Simulation summary

## rhombohedral Cu₃NbTe₃Se in #160, conduction electrons
HSE06+SOC results
Seebeck coefficient (1e+18 cm⁻³ doping, 300 K): -602 μV K⁻¹
Seebeck coefficient (1e+19 cm⁻³ doping, 300 K): -405 μV K⁻¹
Seebeck coefficient (1e+20 cm⁻³ doping, 300 K): -213 μV K⁻¹
Seebeck coefficient (1e+21 cm⁻³ doping, 300 K): -65 μV K⁻¹

## monoclinic ordered In₀.₂₅Ga₀.₇₅N in #8, conduction electrons
HSE06+SOC results
Seebeck coefficient (1e+18 cm⁻³ doping, 300 K): -268 μV K⁻¹
Seebeck coefficient (1e+19 cm⁻³ doping, 300 K): -103 μV K⁻¹
Seebeck coefficient (1e+20 cm⁻³ doping, 300 K): -27 μV K⁻¹

## Ba2CaSi4B2O14 in I-42m, holes
HSE06+SOC results
remark: The holes are so heavy that they may hop rather than move in bands, which the calculation assumes
Seebeck coefficient (1e+18 cm⁻³ doping, 300 K): 782 μV K⁻¹
Seebeck coefficient (1e+19 cm⁻³ doping, 300 K): 584 μV K⁻¹
Seebeck coefficient (1e+20 cm⁻³ doping, 300 K): 386 μV K⁻¹
Seebeck coefficient (1e+21 cm⁻³ doping, 300 K): 199 μV K⁻¹

## tetragonal MgGaAlSe₄ in #82, holes
r²SCAN+SOC results
Seebeck coefficient (1e+18 cm⁻³ doping, 300 K): 571 μV K⁻¹
Seebeck coefficient (1e+19 cm⁻³ doping, 300 K): 376 μV K⁻¹
Seebeck coefficient (1e+20 cm⁻³ doping, 300 K): 203 μV K⁻¹
Seebeck coefficient (1e+21 cm⁻³ doping, 300 K): 79 μV K⁻¹

## rhombohedral CsSmS₂ in #166, holes
DFT-HSE06 results
Seebeck coefficient (1e+18 cm⁻³ doping, 300 K): 574 μV K⁻¹
Seebeck coefficient (1e+19 cm⁻³ doping, 300 K): 377 μV K⁻¹
Seebeck coefficient (1e+20 cm⁻³ doping, 300 K): 191 μV K⁻¹
Seebeck coefficient (1e+21 cm⁻³ doping, 300 K): 80 μV K⁻¹

## tetragonal ordered Hg₀.₅Zn₀.₅Te in #115, conduction electrons
r²SCAN+SOC results
remark: The undoped crystal's own electrons and holes change the coefficient by 10 μV/K or more up to 10¹⁸ per cm³ at 900 K, and the second set's often at heavier doping and lower temperature too. Those values hang on the gap, and on giving electrons and holes the same relaxation time. r2SCAN usually makes a gap too narrow. HSE06 gives these bands a gap of 0.67 eV
Seebeck coefficient (1e+18 cm⁻³ doping, 300 K): -120 μV K⁻¹
Seebeck coefficient (1e+19 cm⁻³ doping, 300 K): -41 μV K⁻¹

## tetragonal Ag₂CdGeO₄ in #82, conduction electrons
r²SCAN+SOC results
remark: The undoped crystal's own electrons and holes change the coefficient by 10 μV/K or more up to 10¹⁹ per cm³ at 300 K, up to 10²⁰ at 600 K and up to 10²⁰ at 900 K, and the second set's often at heavier doping and lower temperature too. Those values hang on the overlap, and on giving electrons and holes the same relaxation time. r2SCAN can close a real gap. HSE06 gives these bands a gap of 0.83 eV
Seebeck coefficient (1e+18 cm⁻³ doping, 300 K): -20 μV K⁻¹
Seebeck coefficient (1e+19 cm⁻³ doping, 300 K): -28 μV K⁻¹
Seebeck coefficient (1e+20 cm⁻³ doping, 300 K): -40 μV K⁻¹

## alpha-NaOH in #63, conduction electrons
HSE06+SOC results
Seebeck coefficient (1e+18 cm⁻³ doping, 300 K): -406 μV K⁻¹
Seebeck coefficient (1e+19 cm⁻³ doping, 300 K): -215 μV K⁻¹
Seebeck coefficient (1e+20 cm⁻³ doping, 300 K): -70 μV K⁻¹

## Ca3LaRhO6 in R-3c, holes
HSE06+SOC results
Seebeck coefficient (1e+18 cm⁻³ doping, 300 K): 714 μV K⁻¹
Seebeck coefficient (1e+19 cm⁻³ doping, 300 K): 516 μV K⁻¹
Seebeck coefficient (1e+20 cm⁻³ doping, 300 K): 318 μV K⁻¹
Seebeck coefficient (1e+21 cm⁻³ doping, 300 K): 127 μV K⁻¹

## monoclinic AgP₂ in #14, conduction electrons
r²SCAN+SOC results
remark: The undoped crystal's own electrons and holes change the coefficient by 10 μV/K or more up to 10¹⁸ per cm³ at 900 K, and the second set's often at heavier doping and lower temperature too. Those values hang on the gap, and on giving electrons and holes the same relaxation time. r2SCAN usually makes a gap too narrow. HSE06 gives these bands a gap of 1.23 eV
Seebeck coefficient (1e+18 cm⁻³ doping, 300 K): -454 μV K⁻¹
Seebeck coefficient (1e+19 cm⁻³ doping, 300 K): -263 μV K⁻¹
Seebeck coefficient (1e+20 cm⁻³ doping, 300 K): -116 μV K⁻¹
Seebeck coefficient (1e+21 cm⁻³ doping, 300 K): -61 μV K⁻¹

## hexagonal CaGaSn in #194, holes
r²SCAN+SOC results
remark: The undoped crystal's own electrons and holes change the coefficient by 10 μV/K or more up to 10²⁰ per cm³ at 300 K, up to 10²⁰ at 600 K and up to 10²¹ at 900 K, and the second set's often at heavier doping and lower temperature too. Those values, of which some even have their sign reversed, hang on the overlap, and on giving electrons and holes the same relaxation time. r2SCAN can close a real gap. HSE06 gives these bands no gap
Seebeck coefficient (1e+18 cm⁻³ doping, 300 K): -12 μV K⁻¹
Seebeck coefficient (1e+19 cm⁻³ doping, 300 K): -12 μV K⁻¹
Seebeck coefficient (1e+21 cm⁻³ doping, 300 K): 11 μV K⁻¹

## AgCuIn2Te4 in I-42m, electrons
HSE06+SOC results
Seebeck coefficient (1e+18 cm⁻³ doping, 300 K): -173 μV K⁻¹
Seebeck coefficient (1e+19 cm⁻³ doping, 300 K): -90 μV K⁻¹
Seebeck coefficient (1e+20 cm⁻³ doping, 300 K): -49 μV K⁻¹

## tetragonal PtO in #131, holes
r²SCAN+SOC results
remark: The undoped crystal's own electrons and holes change the coefficient by 10 μV/K or more up to 10²⁰ per cm³ at 300 K, up to 10²¹ at 600 K and up to 10²¹ at 900 K, and the second set's often at heavier doping and lower temperature too. Those values hang on the overlap, and on giving electrons and holes the same relaxation time. r2SCAN can close a real gap
Seebeck coefficient (1e+18 cm⁻³ doping, 300 K): 20 μV K⁻¹
Seebeck coefficient (1e+19 cm⁻³ doping, 300 K): 23 μV K⁻¹
Seebeck coefficient (1e+20 cm⁻³ doping, 300 K): 57 μV K⁻¹
Seebeck coefficient (1e+21 cm⁻³ doping, 300 K): 77 μV K⁻¹

## trigonal Ba₃CdTa₂O₉ in #164, conduction electrons
r²SCAN+SOC results
Seebeck coefficient (1e+18 cm⁻³ doping, 300 K): -536 μV K⁻¹
Seebeck coefficient (1e+19 cm⁻³ doping, 300 K): -340 μV K⁻¹
Seebeck coefficient (1e+20 cm⁻³ doping, 300 K): -166 μV K⁻¹
Seebeck coefficient (1e+21 cm⁻³ doping, 300 K): -83 μV K⁻¹

## tetragonal Ca₁₂Al₁₄O₃₃ in #82, conduction electrons
r²SCAN+SOC results
Seebeck coefficient (1e+18 cm⁻³ doping, 300 K): -413 μV K⁻¹
Seebeck coefficient (1e+19 cm⁻³ doping, 300 K): -222 μV K⁻¹
Seebeck coefficient (1e+20 cm⁻³ doping, 300 K): -73 μV K⁻¹

## dipotassium rhodizonate (KC₃O₃), conduction electrons
r²SCAN+SOC results
remark: The undoped crystal's own electrons and holes change the coefficient by 10 μV/K or more up to 10¹⁸ per cm³ at 900 K, and the second set's often at heavier doping and lower temperature too. Those values hang on the gap, and on giving electrons and holes the same relaxation time. r2SCAN usually makes a gap too narrow. HSE06 gives these bands a gap of 1.79 eV
Seebeck coefficient (1e+18 cm⁻³ doping, 300 K): -704 μV K⁻¹
Seebeck coefficient (1e+19 cm⁻³ doping, 300 K): -506 μV K⁻¹
Seebeck coefficient (1e+20 cm⁻³ doping, 300 K): -310 μV K⁻¹
Seebeck coefficient (1e+21 cm⁻³ doping, 300 K): -126 μV K⁻¹

## monoclinic CaInNbO₅ in #15, conduction electrons
HSE06+SOC results
Seebeck coefficient (1e+18 cm⁻³ doping, 300 K): -430 μV K⁻¹
Seebeck coefficient (1e+19 cm⁻³ doping, 300 K): -238 μV K⁻¹
Seebeck coefficient (1e+20 cm⁻³ doping, 300 K): -82 μV K⁻¹
Seebeck coefficient (1e+21 cm⁻³ doping, 300 K): -55 μV K⁻¹

## monoclinic Bi(SO₃)F in #11, holes
r²SCAN+SOC results
Seebeck coefficient (1e+18 cm⁻³ doping, 300 K): 677 μV K⁻¹
Seebeck coefficient (1e+19 cm⁻³ doping, 300 K): 479 μV K⁻¹
Seebeck coefficient (1e+20 cm⁻³ doping, 300 K): 282 μV K⁻¹
Seebeck coefficient (1e+21 cm⁻³ doping, 300 K): 100 μV K⁻¹

## rhombohedral Bi₂TeI in #166, holes
r²SCAN+SOC results
remark: The undoped crystal's own electrons and holes change the coefficient by 10 μV/K or more up to 10²⁰ per cm³ at 300 K, up to 10²⁰ at 600 K and up to 10²¹ at 900 K, and the second set's often at heavier doping and lower temperature too. Those values, of which some even have their sign reversed, hang on the overlap, and on giving electrons and holes the same relaxation time. r2SCAN can close a real gap. HSE06 gives these bands no gap
Seebeck coefficient (1e+18 cm⁻³ doping, 300 K): -7 μV K⁻¹
Seebeck coefficient (1e+20 cm⁻³ doping, 300 K): 57 μV K⁻¹
Seebeck coefficient (1e+21 cm⁻³ doping, 300 K): 10 μV K⁻¹

## tetragonal ordered Cd₀.₂Zn₀.₈Se in #119, conduction electrons
r²SCAN+SOC results
Seebeck coefficient (1e+18 cm⁻³ doping, 300 K): -227 μV K⁻¹
Seebeck coefficient (1e+19 cm⁻³ doping, 300 K): -78 μV K⁻¹
Seebeck coefficient (1e+20 cm⁻³ doping, 300 K): -21 μV K⁻¹

## rhombohedral ordered Cd₀.₈Zn₀.₂S in #160, holes
HSE06+SOC results
Seebeck coefficient (1e+18 cm⁻³ doping, 300 K): 537 μV K⁻¹
Seebeck coefficient (1e+19 cm⁻³ doping, 300 K): 342 μV K⁻¹
Seebeck coefficient (1e+20 cm⁻³ doping, 300 K): 167 μV K⁻¹
Seebeck coefficient (1e+21 cm⁻³ doping, 300 K): 65 μV K⁻¹

## orthorhombic Na₂YbCdSb₂ in #26, holes
r²SCAN+SOC results
remark: The undoped crystal's own electrons and holes change the coefficient by 10 μV/K or more up to 10²¹ per cm³ at 300 K, up to 10²¹ at 600 K and up to 10²¹ at 900 K, and the second set's often at heavier doping and lower temperature too. Those values, of which some even have their sign reversed, hang on the overlap, and on giving electrons and holes the same relaxation time. r2SCAN can close a real gap. HSE06 gives these bands a gap of 0.68 eV; The holes are so heavy that they may hop rather than move in bands, which the calculation assumes
Seebeck coefficient (1e+18 cm⁻³ doping, 300 K): -122 μV K⁻¹
Seebeck coefficient (1e+19 cm⁻³ doping, 300 K): -122 μV K⁻¹
Seebeck coefficient (1e+20 cm⁻³ doping, 300 K): -127 μV K⁻¹
Seebeck coefficient (1e+21 cm⁻³ doping, 300 K): -126 μV K⁻¹

## rock-salt RbH in Fm-3m, electrons
HSE06+SOC results
Seebeck coefficient (1e+18 cm⁻³ doping, 300 K): -520 μV K⁻¹
Seebeck coefficient (1e+19 cm⁻³ doping, 300 K): -324 μV K⁻¹
Seebeck coefficient (1e+20 cm⁻³ doping, 300 K): -144 μV K⁻¹
Seebeck coefficient (1e+21 cm⁻³ doping, 300 K): -38 μV K⁻¹

## rhombohedral Ba₂MgB₆O₁₂ in #148, holes
r²SCAN+SOC results
Seebeck coefficient (1e+18 cm⁻³ doping, 300 K): 732 μV K⁻¹
Seebeck coefficient (1e+19 cm⁻³ doping, 300 K): 534 μV K⁻¹
Seebeck coefficient (1e+20 cm⁻³ doping, 300 K): 335 μV K⁻¹
Seebeck coefficient (1e+21 cm⁻³ doping, 300 K): 134 μV K⁻¹

## monoclinic ordered SnSe₀.₂₅S₀.₇₅ in #6, holes
HSE06+SOC results
Seebeck coefficient (1e+18 cm⁻³ doping, 300 K): 486 μV K⁻¹
Seebeck coefficient (1e+19 cm⁻³ doping, 300 K): 287 μV K⁻¹
Seebeck coefficient (1e+20 cm⁻³ doping, 300 K): 89 μV K⁻¹
Seebeck coefficient (1e+21 cm⁻³ doping, 300 K): 33 μV K⁻¹

## tetragonal LaHO in #129, holes
HSE06+SOC results
Seebeck coefficient (1e+18 cm⁻³ doping, 300 K): 475 μV K⁻¹
Seebeck coefficient (1e+19 cm⁻³ doping, 300 K): 280 μV K⁻¹
Seebeck coefficient (1e+20 cm⁻³ doping, 300 K): 112 μV K⁻¹

## stannite Cu2HgGeS4 in I-42m, holes
r²SCAN+SOC results
remark: The undoped crystal's own electrons and holes change the coefficient by 10 μV/K or more up to 10¹⁹ per cm³ at 600 K and up to 10²⁰ at 900 K, and the second set's often at heavier doping and lower temperature too. Those values, of which some even have their sign reversed, hang on the gap, and on giving electrons and holes the same relaxation time. r2SCAN usually makes a gap too narrow. HSE06 gives these bands a gap of 1.09 eV
Seebeck coefficient (1e+18 cm⁻³ doping, 300 K): 562 μV K⁻¹
Seebeck coefficient (1e+19 cm⁻³ doping, 300 K): 374 μV K⁻¹
Seebeck coefficient (1e+20 cm⁻³ doping, 300 K): 206 μV K⁻¹
Seebeck coefficient (1e+21 cm⁻³ doping, 300 K): 73 μV K⁻¹

## orthorhombic Sr₂SnO₄ in #64, conduction electrons
r²SCAN+SOC results
Seebeck coefficient (1e+18 cm⁻³ doping, 300 K): -376 μV K⁻¹
Seebeck coefficient (1e+19 cm⁻³ doping, 300 K): -188 μV K⁻¹
Seebeck coefficient (1e+20 cm⁻³ doping, 300 K): -57 μV K⁻¹

## monoclinic CsCu₂Sc₃Te₆ in #12, holes
r²SCAN+SOC results
remark: The undoped crystal's own electrons and holes change the coefficient by 10 μV/K or more up to 10¹⁹ per cm³ at 300 K, up to 10¹⁹ at 600 K and up to 10²⁰ at 900 K, and the second set's often at heavier doping and lower temperature too. Those values hang on the gap, and on giving electrons and holes the same relaxation time. r2SCAN usually makes a gap too narrow. HSE06 gives these bands a gap of 0.47 eV
Seebeck coefficient (1e+18 cm⁻³ doping, 300 K): 91 μV K⁻¹
Seebeck coefficient (1e+19 cm⁻³ doping, 300 K): 148 μV K⁻¹
Seebeck coefficient (1e+20 cm⁻³ doping, 300 K): 51 μV K⁻¹

## monoclinic Ag₂Ga₂SeS₃ in #5, holes
r²SCAN+SOC results
Seebeck coefficient (1e+18 cm⁻³ doping, 300 K): 528 μV K⁻¹
Seebeck coefficient (1e+19 cm⁻³ doping, 300 K): 337 μV K⁻¹
Seebeck coefficient (1e+20 cm⁻³ doping, 300 K): 184 μV K⁻¹
Seebeck coefficient (1e+21 cm⁻³ doping, 300 K): 92 μV K⁻¹

## monoclinic K₄Na₂TeO₆ in #14, holes
HSE06+SOC results
remark: The holes are so heavy that they may hop rather than move in bands, which the calculation assumes
Seebeck coefficient (1e+18 cm⁻³ doping, 300 K): 752 μV K⁻¹
Seebeck coefficient (1e+19 cm⁻³ doping, 300 K): 554 μV K⁻¹
Seebeck coefficient (1e+20 cm⁻³ doping, 300 K): 357 μV K⁻¹
Seebeck coefficient (1e+21 cm⁻³ doping, 300 K): 169 μV K⁻¹

## monoclinic Cu₂Ga₂Te₃Se in #5, holes
HSE06+SOC results
Seebeck coefficient (1e+18 cm⁻³ doping, 300 K): 440 μV K⁻¹
Seebeck coefficient (1e+19 cm⁻³ doping, 300 K): 251 μV K⁻¹
Seebeck coefficient (1e+20 cm⁻³ doping, 300 K): 97 μV K⁻¹
Seebeck coefficient (1e+21 cm⁻³ doping, 300 K): 34 μV K⁻¹